Calculated properties

compound & symmetry & system & method & result \\
\hline
CGaMo2 & - & (10-10) film, about 8 Å thick, with aluminum in place of the outermost gallium & HISS & electronic density of states near the Fermi level (within about 0.2 eV) 0.500 states/eV per atom \\
SrRhSi6 & P4/mmm & - & r²SCAN & electronic density of states near the Fermi level (within about 0.2 eV) 0.160 states/eV per atom \\
Cu2NiW & Pmmm & in the WPt2Ni lattice & r²SCAN & electronic density of states near the Fermi level (within about 0.2 eV) 0.798 states/eV per atom; average Fermi velocity 2.995 10⁵ m/s; free-carrier plasma energy averaged over all directions 4.635 eV; direction-averaged ρλ 10.09 10⁻¹⁶ Ω m² \\
Ba3Ge2Sn2 & Immm & in the Ba3Ga2Ge2 lattice & SCAN+rVV10 & electronic density of states near the Fermi level (within about 0.2 eV) 0.487 states/eV per atom \\
Al3As3Bi2In2 & R3m & - & optB88-vdW & electronic density of states near the Fermi level (within about 0.2 eV) 0.114 states/eV per atom \\
CaPdGa6 & P4/mmm & on the lattice of CaPdAl6 & r²SCAN & electronic density of states near the Fermi level (within about 0.2 eV) 0.279 states/eV per atom \\
indium & I4/mmm & +1% [001] uniaxial strain & GGA-PBEsol & electronic density of states near the Fermi level (within about 0.2 eV) 0.408 states/eV per atom; average Fermi velocity 15.91 10⁵ m/s \\
Ge3Sn & P-4m2 & sheared by +2.25% between the [110] and [001] axes & GGA-PBEsol & electronic density of states near the Fermi level (within about 0.2 eV) 0.063 states/eV per atom; elastic strain energy 1.822 meV/atom; shear stress σ_s 1.004 GPa \\